DFT results

crystal & space group & method & remark & result \\
\hline
Rb$_{2}$NaInCl$_{6}$ & Fm$\bar{3}$m & r2SCAN+rVV10 & - & volume of the conventional unit cell 1106 Å³; number of atoms in the cell 40; volume per atom 27.65 Å³ \\
rock-salt MgSe & Fm-3m & PBEsol & - & volume of the conventional unit cell 161.9 Å³; number of formula units Z 4 \\
ordered Hg$_{0.5}$Zn$_{0.5}$Te & P6$_{3}$mc & LDA & - & volume of the conventional unit cell (8 atoms) 238.7 Å³ \\
solid hydrogen peroxide (HO) & P4$_{1}$2$_{1}$2 & rVV10 & - & volume of the conventional unit cell 121.6 Å³; number of atoms in the cell 16 \\
PtSO$_{4}$ (platinum(II) sulfate) & Cmcm & HSE06 & - & volume of the conventional unit cell (24 atoms) 276.9 Å³ \\
Y$_{11}$AgNb$_{3}$ReO$_{28}$ & P1 & HSE06 & - & volume of the conventional unit cell (Z = 1) 585.6 Å³ \\
Cs$_{3}$Bi$_{3}$S$_{3}$TeSe$_{2}$ & Cm & HSE06 & - & volume of the conventional unit cell (24 atoms) 805.5 Å³; volume per atom 33.56 Å³ \\
ordered Sn$_{0.625}$Si$_{0.375}$ & P3m1 & r2SCAN & - & volume of the conventional unit cell 465.7 Å³; number of atoms in the cell 16; volume per atom 29.11 Å³ \\
PdO2 & P42/mnm & r2SCAN & - & volume of the conventional unit cell 64.20 Å³; number of atoms in the cell 6 \\
CoNi$_{2}$Sn$_{6}$ & P$\bar{3}$m1 & PBE & - & volume of the conventional unit cell (Z = 1) 184.8 Å³ \\
Gd$_{3}$GaO & Pnma & r2SCAN & - & volume of the conventional unit cell 437.6 Å³; number of atoms in the cell 20 \\
Be$_{3}$Zn$_{2}$Se$_{2}$Te$_{3}$ & R3m & PBEsol & - & volume of the conventional unit cell (hexagonal axes) 666.8 Å³; number of formula units Z 3; volume per atom 22.23 Å³ \\
Ga$_{2}$TiO$_{4}$Se & C2/m & r2SCAN+U+rVV10 & - & volume of the conventional unit cell 498.6 Å³; number of atoms in the cell 32 \\
Zn$_{2}$HfO$_{4}$ & P4$_{1}$22 & HSE06 & - & volume of the conventional unit cell 330.7 Å³; number of formula units Z 4 \\
Sc$_{2}$Re & C2/m & r2SCAN & - & volume of the conventional unit cell 1427 Å³; number of atoms in the cell 72; volume per atom 19.82 Å³ \\
RhRu$_{2}$O$_{6}$ & C2/m & r2SCAN & - & volume of the conventional unit cell 375.1 Å³; number of formula units Z 4 \\
NbHfO₄ & P4̄m2, No. 115 & RPBE & - & volume of the conventional unit cell 68.21 Å³; number of atoms in the cell 6 \\
YBiSe3 & Pnma & LDA & - & volume of the conventional unit cell 496.2 Å³; number of atoms in the cell 20 \\
copper(II) aluminate spinel & - & r2SCAN+D3(BJ)-ATM & doubtful: the cell's symmetry or starting geometry may have kept it from a lower structure & volume of the conventional unit cell 522.6 Å³; number of formula units Z 8; volume per atom 9.332 Å³ \\
Ni$_{3}$Fe & R$\bar{3}$m & MACE-MPA-0 (machine-learned potential) & - & volume of the conventional unit cell (hexagonal axes) 134.1 Å³; number of formula units Z 3 \\
Si3Ge & P-4m2 & LDA & - & volume of the conventional unit cell 81.32 Å³; number of formula units Z 1; volume per atom 20.33 Å³ \\
ZrOS (zirconium oxide sulfide) & P6$_{3}$mc & PBE & - & volume of the conventional unit cell (Z = 2) 116.6 Å³; volume per atom 19.44 Å³ \\
AuNbSbTe$_{4}$ & P2$_{1}$/c & r2SCAN+rVV10 & - & volume of the conventional unit cell 808.9 Å³; number of formula units Z 4 \\
RbAgBaBr$_{4}$ & P2$_{1}$/m & r2SCAN+rVV10 & - & volume of the conventional unit cell (14 atoms) 478.9 Å³ \\